monoclinic C11H12N2O [#4] / r2SCAN+rVV10 / elastic constant C44: 5.5 GPa / elastic constant C55: 4.0 GPa / elastic constant C66: 4.1 GPa / elastic constant C15: 1.0 GPa / elastic constant C25: 0.3 GPa / elastic constant C35: 2.6 GPa
tetragonal FeMn4Zr5 [#123] / DFT (r2SCAN) / elastic constant C11: 138 GPa / elastic constant C12: 45.5 GPa / elastic constant C13: 67.8 GPa / elastic constant C33: 89.7 GPa / elastic constant C44: 41.2 GPa / elastic constant C66: 28.0 GPa
triclinic Au4CuSi [#2] / DFT (r2SCAN) / elastic constant C11: 145 GPa / elastic constant C12: 121 GPa / elastic constant C13: 108 GPa / elastic constant C22: 160 GPa / elastic constant C23: 122 GPa / elastic constant C33: 172 GPa
rhombohedral CuMgTiP3O12 [#161] / DFT (r2SCAN) / elastic constant C11: 245 GPa / elastic constant C12: 108 GPa / elastic constant C13: 83.5 GPa / elastic constant C33: 201 GPa / elastic constant C44: 60.8 GPa / elastic constant C14: 0.1 GPa